Simulation summary

1. Tl6Si2O7 [P-3]: DFT-r2SCAN nearest neighbours (Si–O) 1.63 Å, nearest neighbours (Tl–O) 2.42 Å
2. orthorhombic Th3Pt4Al4 intermetallic [Immm]: DFT-r2SCAN colour CIELAB (L*) 76, colour CIELAB (a*) 0.00, colour CIELAB (b*) 0.00, colour CIELAB (C*) 0.00
3. triclinic CsB9H14 [P-1]: DFT-r2SCAN field gradient Vzz (Cs) 2.80 ×10²¹ V/m², field gradient's asymmetry (Cs) 0.26, quadrupole coupling size (Cs) 0.232 MHz, highest NQR line (Cs) 0.049 MHz
4. monoclinic Ga2O3, Ti-Ca pair (Ti_{Ga}–Ca_{Ga}): PBE0 transition level above valence band (+1/0) 0.87 eV
5. orthorhombic KFeCl3 (potassium iron chloride) [Pnma], at 300 K: r²SCAN+U median speed (heat carriers along the best direction) 1.6 km/s, median lifetime (heat carriers along the best direction) 2.3 ps
6. monoclinic NaGa2PaBr8 (sodium gallium protactinium bromide) [P2/m]: r²SCAN+rVV10 volume 33.9 Å³/atom
7. CsCl-type CaHg [Pm-3m]: DFT-r2SCAN phonon-limited resistivity at 300 K 11.0 μΩ cm
8. V2P3 [P63/mmc]: the learned potential PET-OMATPES, at its own relaxed structure and not DFT's volume in a learned potential, at its own relaxed structure 14.52 Å³ per atom, formation energy in a learned potential, at its own relaxed structures -0.637 eV per atom, energy above rivals in a learned potential, at its own relaxed structures 93 meV per atom